| Compound | Space group | System | measured | Functional | Remark | Result |
|---|---|---|---|---|---|---|
| Ca2CN2H2 | No. 164 | - | - | DFT (PBEsol) | - | lowest optical phonon at the zone centre (negative if imaginary) 95.47 cm⁻¹; mean electronic relative permittivity 3.703; long-wavelength refractive index (mean over directions) 1.924; birefringence (extraordinary less ordinary index) 0.332 |
| Ag1 Cd2 In1 S4 | No. 8 | - | - | r²SCAN+rVV10 and r²SCAN | - | elastic constant (C44) 13.4 GPa; elastic constant (C55) 15.6 GPa; elastic constant (C66) 12.7 GPa; elastic constant (C15) 7.4 GPa; elastic constant (C25) -0.3 GPa; elastic constant (C35) 1.4 GPa |
| NiPS | P213 | - | - | DFT (r2SCAN) | without LO-TO splitting | highest zone-center phonon 438 cm⁻¹ |
| Mn1 O5 Sr1 Ta1 | No. 15 | - | - | r²SCAN+U | - | magnetic moment 0.00 μB per atom |
| (010)-oriented ZrSi2 contact on (001)-oriented silicon, with phosphorus substituted for silicon at the interface | - | 1.69×10¹⁴ cm⁻² | - | DFT (r2SCAN) | the contact is strongly strained; an idealized interface; this method failed its lab check | energy relative to the main interface site (in place of Si, in the interior of Si) 0.63 eV; energy relative to the main interface site (in place of Si, in the seventh atomic layer of Si) 0.59 eV; energy relative to the main interface site (in place of Si, in the third atomic layer of Si) 0.43 eV; energy relative to the main interface site (in place of Si, in the second atomic layer of Si) 0.38 eV; energy relative to the main interface site (in place of Si, in the first atomic layer of Si) 0.02 eV; energy relative to the main interface site (in place of Si, in the second atomic layer of ZrSi2) 0.08 eV |
| CoRu3Sb9Te3 | R-3 | - | - | DFT (r2SCAN) | - | bulk modulus 96 GPa |
| Al1 Ba1 Pt1 | No. 62 | - | - | DFT (r2SCAN) | - | field gradient Vzz (Ba) -3.77 ×10²¹ V/m²; field gradient's asymmetry (Ba) 0.73; quadrupole coupling size (Ba) 21.5 MHz; highest NQR line (Ba) 11.7 MHz; field gradient Vzz (Al) 2.65 ×10²¹ V/m²; field gradient's asymmetry (Al) 0.07 |
| B1 La1 Ni2 | No. 180 | - | - | DFT (r2SCAN) | - | electrons per atom (filled shells, B 2p) 2.5; band centre from the Fermi level (filled shells, B 2p) -3.16 eV |
| (11-20)-oriented B6 Ga1 O18 Sr6 Y1 surface | No. 148 | terminated by SrO over Sr, from the bulk band edges | - | DFT (r2SCAN) | - | surface ionization energy 4.34 eV |
| (0 4 1)-oriented Ga1 Sb2 Sm1 surface | No. 20 | - | - | DFT (r2SCAN) | - | work function 3.91 eV |
| HfN | P63/mmc | - | HfN (Fm-3m): density 13840 kg/m³, or 13.84 g/cm³; HfN (NaCl type, Fm-3m): cohesive energy 7.99 eV per atom | DFT (r2SCAN) | - | density 13.79 g/cm³; cohesive energy 7.50 eV/atom; states at Fermi level 0.22 per eV per atom |
| As4 Be2 Ge1 Sn1 | No. 82 | ε_biax = -1% in the (001) plane | - | hybrid DFT (HSE06) | - | strain normal to the (001) plane 0.729 % |
| WCo5 | P-62m | - | - | DFT (r2SCAN) | - | absorption of a small sphere in water (400 to 700 nm) 8.7 μm²/μm³; absorption of a small sphere in water (700 to 1350 nm) 3.7 μm²/μm³ |
| Co2Ni2Ir5 | C2/m | - | - | DFT (r2SCAN) | - | resistivity times mean free path along worst axis 13.2 ×10⁻¹⁶ Ω m²; spin polarisation of current 5 % |
| tetradymite-type Sb2Te2Se | - | electrons as charge carriers | - | r²SCAN + SOC | The undoped crystal's own electrons and holes change the coefficient by 10 μV/K or more up to 10¹⁸ per cm³ at 300 K, up to 10¹⁹ at 600 K and up to 10¹⁹ at 900 K, and the second set's often at heavier doping and lower temperature too. Those values, of which some even have their sign reversed, hang on the gap, and on giving electrons and holes the same relaxation time. r2SCAN usually makes a gap too narrow. HSE06 gives these bands a gap of 0.03 eV | Seebeck coefficient at 600 K (doping 1e+19 per cm³) -199 μV/K; Seebeck coefficient at 600 K (doping 1e+20 per cm³) -112 μV/K |
| Ce2 Na3 S6 Sc1 | No. 12 | - | - | DFT (r2SCAN) | - | magnetisation 0.083 T |
| vanadium trifluoride (VF3) | No. 14 | - | - | r²SCAN+U | - | hole mass (along b) 5.8 m_e; hole mass (at 19° from a) 8.4 m_e; hole mass (at 19° from the normal to the ab plane) 26 m_e |
| H1 Na1 O8 P2 Zn2 | No. 2 | - | - | DFT (r2SCAN) | - | elastic constant (C45) 3.9 GPa; elastic constant (C46) 6.3 GPa; elastic constant (C56) 1.2 GPa |
| perovskite calcium iridate | - | - | - | DFT (r2SCAN) | - | rms displacement along one axis at 298 K (Ca) 0.079 Å; rms displacement along one axis at 298 K (Ir) 0.053 Å; rms displacement along one axis at 298 K (O) 0.081 Å |
| C4 Ta1 Ti3 | No. 12 | - | - | DFT (r2SCAN) | - | density 7.44 g/cm³; energy above competing phases 2 meV/atom; cohesive energy 7.52 eV/atom; states at Fermi level 0.22 per eV per atom |
| O5 V1 Zn3 | No. 31 | - | - | r²SCAN+U+rVV10 | - | density 4.69 g/cm³; energy above competing phases 81 meV/atom |
| Cu2.667Ag0.333PSe4 | No. 31 | random-alloy phase | - | DFT (r2SCAN) | - | volume 20.9 Å³ per atom |
| WC(10-10)/Fe3Al(100) interface | - | - | - | r²SCAN+rVV10 | - | work of separation 5.50 J/m²; shortest distance across 2.04 Å; contact potential 1.39 eV |
| bismuth tin oxide (Bi2Sn2O7) | No. 9 | - | - | DFT (r2SCAN) | - | gap slope with pressure 4.8 meV/GPa; calculated gap slope with log volume -0.55 eV; hydrostatic bulk modulus 116 GPa |